Nb3TeI7 [P3m1], +1.6% uniaxial strain along [11-20] by r²SCAN+D3(BJ) (remark: doubtful) -> harmonic mean of the directional hole effective masses 2.050 m0